We ran r2SCAN on zircon-type hafnium silicate and found that its energy gain on self-trapping of an excess electron is 0.55 eV and its energy of the self-trapped electron level below the conduction band edge is 1.33 eV.